compound	symmetry	method	result
monoclinic NpSbBr$_{6}$	C2, #5	HSE	calculated monolayer energy gap 3.44 eV
monoclinic CdMnI$_{4}$	C2/m, #12	HSE	calculated monolayer energy gap 2.96 eV
BaSrNiRh	R3m	r2SCAN+rVV10	calculated monolayer energy gap 0.00 eV
NbHSe2	R3m	HSE	calculated monolayer energy gap 2.93 eV
orthorhombic Bi(HSeO$_{3}$)(SeO$_{3}$)	Cmc2$_{1}$, #36	HSE	calculated monolayer energy gap 5.18 eV
rhombohedral PaHSeBr	R3m, #160	r2SCAN+rVV10	calculated monolayer energy gap 0.00 eV; calculated monolayer band gap in one spin channel 2.76 eV
trigonal Si$_{2}$Te$_{3}$	P$\bar{3}$1m, #162	r2SCAN+rVV10	calculated monolayer energy gap 0.00 eV
monoclinic BiScIn$_{2}$S$_{6}$	P2$_{1}$/m, #11	r2SCAN+rVV10	calculated monolayer energy gap 0.43 eV; calculated E$_{g}$,dir (monolayer) 0.44 eV; calculated monolayer bandgap with SOC 0.35 eV
rhombohedral In$_{3}$Se$_{4}$	R$\bar{3}$m, #166	r2SCAN+rVV10	calculated monolayer energy gap 0.00 eV
triclinic NbS$_{2}$F$_{2}$	P$\bar{1}$, #2	HSE	calculated monolayer energy gap 2.77 eV
ThH2Br2	R-3m, rhombohedral	r2SCAN+rVV10	calculated monolayer energy gap 3.39 eV; calculated E$_{g}$,dir (monolayer) 3.83 eV; calculated monolayer bandgap with SOC 3.20 eV
orthorhombic FeOCl	Pmmn, #59	HSE	calculated monolayer energy gap 2.98 eV